DFT results

## AgCoO2 [P63/mmc, no. 194]
r2SCAN+U results
heat of formation: -0.94 eV atom⁻¹

## LiMn2N2 [P63/mmc, no. 194]
r2SCAN results
theoretical density: 4.63 g/cm3
energy of cohesion: 3.89 eV atom⁻¹
DOS at EF: 0.365 per eV per atom

## GdPdAu6 [Fm-3m, no. 225]
r2SCAN results
remark: the magnetic order is undecided
total magnetic moment per atom: 0.92 μB/atom

## zinc-blende BeSe [F-43m, no. 216]
TASK results
calculated lowest direct band-gap energy E_dir: 6.382 eV
experimental value: smallest direct gap = 5.5 eV (zincblende, direct gap at zone centre)

## ordered SnS1.5Se0.5 [Pmc21, no. 26]
PBE+D3(BJ) results
V/N: 23.3 Å^3/atom

## YBiAl2O6 [R3, no. 146]
HSE06 results
static k value: 39.6

## Ga2Al4O9 [P-3c1, no. 165], temperature: 300, bands: hse06, carriers: holes, doping: 19
AMSET (r2SCAN's bands fitted to HSE06's, with spin-orbit coupling) results
thermoelectric power from AMSET for 10¹⁹ holes/cm³ at 300 K: 514 μV/K

## ordered Ta0.5Nb0.5Ru [P4/mmm, no. 123]
MACE-MPA-0 (machine-learned potential) results
remark: without LO-TO splitting
ω_max(Γ): 183 cm^-1

## Gd6S11 [Pm, no. 6]
PBE results
calculated minimum direct band gap: 0.85 eV

## KTaN2 [P4/nmm, no. 129]
r2SCAN+rVV10 results
V/N: 16.7 Å^3/atom

## Li2WO4 [I-42d, no. 122]
PBE0 results
heat of formation: -2.27 eV atom⁻¹
experimental value: Li2WO4 (trigonal, R-3): formation enthalpy = -1604 kJ/mol

## Fe2N [P-1]
r2SCAN results
theoretical density: 6.81 g/cm3
energy above the convex hull of competing phases: 88 meV atom⁻¹
energy of cohesion: 4.73 eV atom⁻¹
DOS at EF: 0.47 per eV per atom
experimental value: Fe2N (phase not stated): density = 7.08 g/cm³ (X-ray density)

## HfNiGe [F-43m]
GW (G0W0 from PBE) results
calculated Eg: 1.21 eV

## Cu3Se2 [P-421m, no. 113]
rev-vdW-DF2 results
theoretical density: 6.60 g/cm3
energy above the convex hull of competing phases: -27 meV atom⁻¹
DOS at EF: 1.12 per eV per atom
experimental value: density = 6.59 g/cm³ (umangite, calculated from unit cell, X-ray cell)

## Ti4Re3Al [Im-3m, no. 229]
isotropic Eliashberg theory in PBEsol results
isotropic Eliashberg Tc: 2.4 K

## ScInSi2Te6 [R3]
r2SCAN+rVV10 results
heat of formation: -0.54 eV atom⁻¹

## half-Heusler TiNiGe, at 3 GPa
r2SCAN results
effective mass of electrons: 0.92 m₀

## WRu2Al [Fm-3m]
PBEsol results
softest optical mode frequency at q = 0 (negative if unstable): 145.4 cm^-1

## ordered In0.5Al0.5N [P3m1, no. 156]
PBEsol results
Debye temperature from elastic constants: 528.6 K

## LiYPdSb [F-43m, no. 216]
r2SCAN results
calculated Eg: 0.00 eV

## Mn2GeO4 [I-42d, no. 122]
PBEsol results
site magnetic moment (max.): 3.76 μ_B
magnetic polarization J: 0.00 T
energy by which FM order is favored over the best competing order: -159 meV per magnetic atom

## +2% strained Os(0001) at 100 Pa and 38 °C
PBE results
remark: counted from water less hydrogen
ΔE_O: -0.21 eV

## Ta2VN3 [P-62m, no. 189]
r2SCAN results
electrical resistivity at 300 K: 21.0 μΩ·cm

## Na4LiAlS4 [I222]
r2SCAN results
effective mass of electrons: 0.33 m₀

## SnSSe [C2/m, no. 12], atomically thin sheet, 3 layers
PBE+D3(BJ) results
cleavage energy Ecl: 0.34 J/m^2

## PbSe2O5 [P21/c, no. 14], -1% uniaxial strain along [010]
r2SCAN+rVV10 results
calculated lowest direct band-gap energy E_dir: 3.641 eV

## RbNaMg2H6 [P4/mmm]
r2SCANh results
V/N: 12.5 Å^3/atom

## Cs3SbO4 [P-43m, no. 215]
r2SCAN results
total magnetic moment per atom: 0.00 μB/atom

## Ti4N5 [C2/m, no. 12]
r2SCAN results
theoretical density: 4.65 g/cm3
energy above the convex hull of competing phases: 36 meV atom⁻¹
energy of cohesion: 6.47 eV atom⁻¹
DOS at EF: 0.30 per eV per atom

## Ca2ZrTiO6 [I4/m, no. 87]
PBEsol results
remark: doubtful
hole conductivity effective mass (directional harmonic mean): 0.724 m₀

## Lu2CCl2 [P3m1, no. 156]
r2SCAN+rVV10 results
theoretical density: 7.20 g/cm3
energy above the convex hull of competing phases: 74 meV atom⁻¹
energy of cohesion: 5.71 eV atom⁻¹

## rhombohedral NiF3 [R-3c]
r2SCAN results
site magnetic moment (max.): 0.93 μ_B
magnetic polarization J: 0.27 T
Fermi-level spin polarization magnitude: 100 %
energy by which FM order is favored over the best competing order: 40 meV per magnetic atom